Calculated properties

Crystal, Space group, Method, Density of states at the Fermi level [per eV per atom]
FePd6Pt3, P21/m, r²SCAN, 1.01
PdPt2Cu2, No. 65, r²SCAN, 0.75
Nb2VGe2, P4/mbm, r²SCAN, 0.41
SrMgPt, No. 189, r²SCAN, 0.32
Y3Mn2Ga9, No. 71, r²SCAN, 0.29
BiPuO4, No. 141, r²SCAN+U, 0.26
Sr2Pt4Ge3Bi, No. 115, r²SCAN, 0.45
VMnFeGe, No. 216, r²SCAN, 0.067
Ca2YSe3, No. 71, r²SCAN+rVV10, 0.30
Cr2AlB6, P6/mmm, r²SCAN, 0.19
Sc3Mg2Zr2, Cmmm, r²SCAN, 0.72
Ca3NiGa3Si2, No. 189, r²SCAN, 0.29
Y2GeSi, No. 11, r²SCAN, 0.46
Mg2In, No. 189, r²SCAN, 0.32
YIr2Sn2, P4/nmm, r²SCAN, 0.51
Sc5PdGa2, No. 140, r²SCAN, 0.70
VCrGaN, P-3m1, r²SCAN, 0.59
La2Au2SnGe, No. 156, r²SCAN, 0.16
TiRhGe, No. 62, r²SCAN, 0.79
Pd3PtAg2, No. 11, r²SCAN, 0.93
Y2Co2Sn, No. 15, r²SCAN, 0.45
Ba2Au5In3, Ibam, r²SCAN, 0.41
La7Ag, No. 225, r²SCAN, 1.19
Rh2CoSb, No. 139, r²SCAN, 0.30